Calculated properties

Task: estimate the DFT (r2SCAN) result for La2Pt2Zn (space group P4/mbm, No. 127).
Answer: Zn quadrupolar coupling constant CQ (absolute value) 6.65 MHz and highest nuclear quadrupole resonance frequency of zinc 1.99 MHz

Q: What does DFT (r2SCAN) give for RbCoHfS3 (space group P21/m)?
A: The Co quadrupolar coupling constant CQ (absolute value) is 20.3 MHz, the highest nuclear quadrupole resonance frequency of cobalt is 4.31 MHz, the hafnium electric field gradient (Vzz) is 4.05 ×10²¹ V/m², the (Vxx − Vyy)/Vzz at the Hf site is 0.89, the Hf quadrupolar coupling constant CQ (absolute value) is 330 MHz and the highest nuclear quadrupole resonance frequency of hafnium is 64.7 MHz.

Q: What does DFT (r2SCAN) give for ZrCuGa5 (space group P4/mmm, No. 123)?
A: The Cu quadrupolar coupling constant CQ (absolute value) is 7.58 MHz and the highest nuclear quadrupole resonance frequency of copper is 3.79 MHz.

Q: What does r2SCAN+U+rVV10 give for CuBrCl (space group Cm, No. 8)?
A: The Br quadrupolar coupling constant CQ (absolute value) is 195 MHz, the highest nuclear quadrupole resonance frequency of bromine is 98.0 MHz, the chlorine electric field gradient (Vzz) is -11.2 ×10²¹ V/m², the (Vxx − Vyy)/Vzz at the Cl site is 0.35, the Cl quadrupolar coupling constant CQ (absolute value) is 22.1 MHz and the highest nuclear quadrupole resonance frequency of chlorine is 11.3 MHz.

Q: What does r2SCAN+rVV10 give for Cs2PbIBrCl2 (space group I4mm)?
A: The Cl quadrupolar coupling constant CQ (absolute value) is 15.6 MHz and the highest nuclear quadrupole resonance frequency of chlorine is 7.84 MHz.

Q: What does DFT (r2SCAN) give for Ta2MoPd (space group P4/mmm)?
A: The Mo quadrupolar coupling constant CQ (absolute value) is 3.01 MHz, the highest nuclear quadrupole resonance frequency of molybdenum is 0.903 MHz, the palladium electric field gradient (Vzz) is -5.70 ×10²¹ V/m², the (Vxx − Vyy)/Vzz at the Pd site is 0.00, the Pd quadrupolar coupling constant CQ (absolute value) is 91.0 MHz and the highest nuclear quadrupole resonance frequency of palladium is 27.3 MHz.

Task: estimate the r2SCAN+rVV10 result for K2CuTaS4 (space group Fddd, No. 70).
Answer: Cu quadrupolar coupling constant CQ (absolute value) 8.17 MHz, highest nuclear quadrupole resonance frequency of copper 4.25 MHz, tantalum electric field gradient (Vzz) -12.0 ×10²¹ V/m², (Vxx − Vyy)/Vzz at the Ta site 0.73, Ta quadrupolar coupling constant CQ (absolute value) 917 MHz and highest nuclear quadrupole resonance frequency of tantalum 186 MHz

Q: What does r2SCAN+U give for LiCrSnCl6 (space group P-31c, No. 163)?
A: The Cl quadrupolar coupling constant CQ (absolute value) is 25.2 MHz and the highest nuclear quadrupole resonance frequency of chlorine is 13.3 MHz.